DFT results

Formula & Symmetry & Functional & σ_abs/V for a small spherical nanoparticle in water at λ = 400–700 nm [μm²/μm³] & σ_abs/V for a small spherical nanoparticle in water at λ = 700–1350 nm [μm²/μm³] \\
\hline
Ni2GaGe3 & C2221 & r2SCAN & 11 & 4.3 \\
Nd6Mg23C & Fm-3m & r2SCAN & 13 & 4.0 \\
PrPtSi & I41md & r2SCAN & 24 & 6.3 \\
6H-perovskite Ba₃ZrIr₂O₉ & - & r2SCAN & 5.6 & 2.9 \\
Zn₇Al₅ & C2/m & r2SCAN & 3.9 & 1.1 \\
La₂MgSb₄ & P-4m2 & r2SCAN+rVV10 & 12 & 9.4 \\
PdPt₉Zn₂ & P4/mmm & r2SCAN & 15 & 2.5 \\
La₂Ir₃PdGe₄ & P-4m2 & r2SCAN & 21 & 5.5 \\
HfIr₂Au & P4/mmm & r2SCAN & 7.3 & 4.3 \\
CaSc₅Bi₆ & C2/m & r2SCAN+rVV10 & 13 & 5.4 \\
Na₄PdPtH₄ & P4/mmm & r2SCAN & 34 & 5.0 \\
ScRh6Ge4 & P-6m2 & r2SCAN & 15 & 4.5 \\
AgGa₃ & Pm-3m & r2SCAN & 4.8 & 1.4 \\
TiCr2Mn & F-43m & r2SCAN & 12 & 4.3 \\
Cr₂RuC & R3m & r2SCAN & 7.9 & 2.4 \\
Y₂Rh₃CuGe₄ & P-4m2 & r2SCAN & 25 & 5.6 \\